Simulation summary

We ran PBEsol+DMFT at 600 K with a fixed double counting on B4Fe2Mn [Immm, orthorhombic] and found that its magnetic-ion PDOS normalized to the total DOS at the poorer DMFT gap edge (0 when the gap is absent or determined by a wide band) is 0.00 % and its mean persistent Mn moment (DMFT) is 1.29 Bohr magnetons.

We ran r2SCAN+DMFT at 600 K with U = 7 eV on Ti2VO4 [Fdd2] (u: 7.0, double counting: following, bands: r2scan, kelvin: 600) and found that its magnetic-ion PDOS normalized to the total DOS at the poorer DMFT gap edge (0 when the gap is absent or determined by a wide band) is 0.00 %.

We ran PBEsol+DMFT at 600 K with a fixed double counting on Co5Ni3 [Pn-3m] (double counting: fixed, bands: pbesol, kelvin: 600) and found that its magnetic-ion PDOS normalized to the total DOS at the poorer DMFT gap edge (0 when the gap is absent or determined by a wide band) is 0.00 % and its mean persistent Co moment (DMFT) is 1.32 Bohr magnetons.

We ran r2SCAN+DMFT at 600 K with a fixed double counting on AcFeGe2Ni [I-4m2, tetragonal] (double counting: fixed, bands: r2scan, kelvin: 600) and found that its magnetic-ion PDOS normalized to the total DOS at the poorer DMFT gap edge (0 when the gap is absent or determined by a wide band) is 0.00 %.